monoclinic Sc₂Si₂O₇(110)/cubic C(111) junction
functional: r²SCAN+rVV10 with HSE06 band edges
band offset VBM(film) − VBM(substrate): -3.25 eV
band offset CBM(film) − CBM(substrate): -2.17 eV

NiHfP (Pnma)
functional: DFT (r2SCAN)
volume per atom: 13.7 Å³ per atom

half-Heusler RuVSb (F4̄3m), (110) face, RuVSb termination above RuVSb, from the bulk band edges
functional: DFT (r2SCAN)
VBM depth below vacuum: 4.52 eV

Pt(100)–single-layer Bi₂Te₃ interface
functional: r²SCAN+rVV10
remark: the sheet didn't stay whole
unrelaxed work of separation W_sep: 2.59 J/m2
vertical distance between the monolayer and the surface: 2.08 angstrom
contact work function: 5.81 eV
vacuum level (VL) shift due to the added sheet: -1.16 eV

Mg2LaCdP3 (P63/mmc), on the lattice of Mg2LaZnP3
functional: DFT (PBEsol)
wavenumber of the lowest-lying optical phonon at the Brillouin zone centre (negative if imaginary): -50.20 1/cm

MoGa₂O₅ (P2₁/c)
functional: DFT (r2SCAN)
magnetic moment per atom: 0.00 μB/atom

CdRbB₃O₆ (C2/c)
functional: r²SCAN shifted to the HSE06 gap
n∞: 1.59
electronic contribution to the dielectric constant: 2.54
refractive index at 589 nm: 1.61
static electronic birefringence: 0.085
birefringence at a wavelength of 589 nm: 0.088
Abbe value: 63

FeSr₂O₂F₂ (I4/mmm), -2.4% uniaxial strain along [110]
functional: DFT (PBEsol)
volume per atom: 13.9 Å³ per atom